Simulation summary

Compound	Symmetry	Case	Theory	Remark	Result
AlIr2Mg2	P4/mbm	-	r2SCAN	-	per-atom electron population of the occupied Ir(5d) states 8.4; occupied Ir 5d band centre relative to E_F -3.05 eV; per-atom electron population of the occupied Al(3p) states 2.5; occupied Al 3p band centre relative to E_F -3.85 eV
BiPd3Sr2	R-3m	-	r2SCAN	-	nearest-neighbour bond length d(Pd–Bi) 2.87 Å; nearest-neighbour bond length d(Sr–Pd) 3.38 Å
ZnBeS2	Cm	at 300 K	r2SCAN	-	lattice contribution to the thermal conductivity along a within one grain of size 100 nm 5.4 W/mK; lattice contribution to the thermal conductivity along b within one grain of size 100 nm 11 W/mK; lattice contribution to the thermal conductivity along c within one grain of size 100 nm 6.1 W/mK
F7Ti2Tl	Cmmm	-	r2SCAN+U	-	ΔE to next VB (same spin) 0.00 eV
P2SSc4Se	I-4m2	-	r2SCAN	-	g(E_F) 0.37 per eV per atom
F8KNpRb2	I-4m2	-	r2SCAN+U	-	average QTAIM atomic volume of Rb 24.9 Å³; average QTAIM atomic volume of K 19.8 Å³; average QTAIM atomic volume of Np 14.2 Å³; average QTAIM atomic volume of F 15.6 Å³
Nb on an InAlP2(110) substrate	-	-	r2SCAN	-	interfacial energy -0.62 J m⁻²
melilite-type Ge2OS6Sr2Zn	-	holes in the valence band	r2SCAN + spin-orbit coupling	-	peak thermoelectric power factor per relaxation time at 300 K 16 ×10¹⁰ W/(m K² s); peak thermoelectric power factor per relaxation time at 600 K 19 ×10¹⁰ W/(m K² s); peak thermoelectric power factor per relaxation time at 900 K 19 ×10¹⁰ W/(m K² s)
Bi2F2OSr2Ti2	I4/mmm	-	r2SCAN	With all its spins parallel, the crystal lies 34 meV per spin above this order in r2SCAN, which is far more than in the model. So its spins don't follow the model, and none of these values can be relied on	T_CW 96 K
Al2AsCuSe2	I-4m2	T/K = 600	r2SCAN	-	frequency ω at which the normalized cumulative κ_L reaches 50% 42 cm⁻¹; frequency ω at which the normalized cumulative κ_L reaches 90% 112 cm⁻¹
CuSiTe3	R-3	-	optPBE-vdW	-	density of states N(E) averaged over approximately E_F ± 0.4 eV 0.655 states/eV per atom
La3MoO7	Cmcm	-	r2SCAN+U	-	energy above hull (E_hull) 19 meV atom⁻¹; volumetric mass density 6.26 g/cm³
MnP-type zirconium monotelluride	-	-	SCAN	-	density of states N(E) averaged over approximately E_F ± 0.2 eV 0.394 states/eV per atom
La2OS2	Pnma	-	r2SCAN shifted to the HSE06 gap	-	lowest photon energy with direct absorption coefficient α_dir ≥ 1 μm⁻¹ 3.53 eV; theoretical absorption onset relative to the band gap 0.45 eV; lowest photon energy with direct absorption coefficient α_dir ≥ 10 μm⁻¹ 3.86 eV; α_dir(589 nm) 0.00 per μm; ideal solar cell efficiency η (thickness L = 0.5 μm, direct absorption) 1.5 %
BiF8Hg2K	Pmmm	-	r2SCAN	-	main component V_zz of the EFG tensor at K 1.59 ×10²¹ V/m²; EFG asymmetry (K) 0.43; abs(C_Q) for K 2.31 MHz; highest NQR transition frequency for K 1.19 MHz; main component V_zz of the EFG tensor at Bi 15.7 ×10²¹ V/m²
Na5O5Pu	C2/m	-	r2SCAN	-	theoretical band gap E_g 1.37 eV